Formula  Space group  Theory  Result
NbRb2SeI2Br3  #42  mBEEF  cell volume V 1381 Å³; number of atoms in the cell 36
intermetallic Co3Ni5  #25  EAM (force field)  cell volume V 88.22 Å³; number of atoms in the cell 8
CdZn3Se2Te2  P3m1  r2SCAN meta-GGA  cell volume V 215.6 Å³; number of atoms in the cell 8
ZrHfCN  #156  DFT (PBEsol)  cell volume V (Z = 1) 48.22 Å³; volume per atom 12.05 Å³
intermetallic IrCo2PdGa4  #166  DFT (PBEsol)  cell volume V (hexagonal axes, 24 atoms) 309.9 Å³
Ti2RuMoN2  Imm2  r2SCAN+D3(BJ)+SOC  cell volume V (12 atoms) 137.2 Å³; volume per atom 11.43 Å³
ordered Zr0.5Ti0.5Nb  #216  r2SCAN meta-GGA  cell volume V (16 atoms) 306.2 Å³; volume per atom 19.14 Å³
intermetallic La2Pd2In  #127  DFT (PBE)  cell volume V (10 atoms) 252.0 Å³; volume per atom 25.20 Å³
CdZnSe2  P-4m2  DFT (PBEsol)  cell volume V (4 atoms) 100.7 Å³
AgInSe2  C2/m  DFT (PBEsol)  cell volume V (8 atoms) 217.9 Å³
BiNaSeTe  #160  mBEEF  cell volume V (hexagonal axes, Z = 3) 355.8 Å³
mercury indium aluminum telluride HgInAlTe4  #82  DFT (PBEsol)  cell volume V 459.9 Å³; number of atoms in the cell 14
Y2Ni2O7  Imma  r2SCAN meta-GGA  cell volume V (Z = 4) 469.0 Å³
Zn7MgS6Se2  #156  PET-MAD-S 1.6 (machine-learned potential)  cell volume V (16 atoms) 331.7 Å³; volume per atom 20.73 Å³
gray tin (tin)  -  DFT (PBE)  cell volume V (8 atoms) 294.7 Å³
ZnMgSi2N4  #7  BLYP  cell volume V 176.9 Å³; number of formula units Z 2
CdAg2GeSe2S2  #1  HSE06 hybrid DFT  cell volume V (8 atoms) 199.6 Å³
strontium iridium oxide Sr2IrO3  #71  HSE06 hybrid DFT  cell volume V (Z = 2) 180.7 Å³
Zr2Hf4CN5  #8  MACE-MPA-0 (machine-learned potential)  cell volume V 286.4 Å³; number of formula units Z 2; volume per atom 11.93 Å³
intermetallic CrCo3  #139  MEAM (force field)  cell volume V (8 atoms) 89.02 Å³
intermetallic TaPd2Al  #123  DFT (PBEsol)  cell volume V (4 atoms) 59.43 Å³
ZnEu2Ge2OS6  #113  DFT (PBEsol)  cell volume V 519.1 Å³; number of atoms in the cell 24
cesium hexafluoronickelate(IV)  #225  CHGNet 0.3.0 (machine-learned potential)  cell volume V (36 atoms) 738.9 Å³
Y2RuZnC  P4/mmm  r2SCAN meta-GGA  cell volume V (5 atoms) 94.90 Å³
ZnMg4S2Se3  #44  DFT (PBEsol)  cell volume V 477.7 Å³; number of atoms in the cell 20
cesium scandium zirconium nitride CsSc3Zr2N6  #164  DFT (PBEsol)  cell volume V 157.3 Å³; number of formula units Z 1
cesium zinc phosphate  #62  r2SCAN meta-GGA  cell volume V (28 atoms) 472.9 Å³
2H-MoSe2  P63/mmc  r2SCAN+rVV10  cell volume V 123.9 Å³; number of atoms in the cell 6; volume per atom 20.65 Å³
RbSbClF3  #2  r2SCAN meta-GGA  cell volume V (12 atoms) 258.7 Å³
MgSb2S4  #12  r2SCAN+rVV10  cell volume V (Z = 4) 672.0 Å³
Hg4ZnSe2Te3  #119  DFT (PBEsol)  cell volume V (20 atoms) 619.5 Å³; volume per atom 30.97 Å³
ZrTa2Si2  P4/mbm  DFT (PBEsol)  cell volume V 162.6 Å³; number of atoms in the cell 10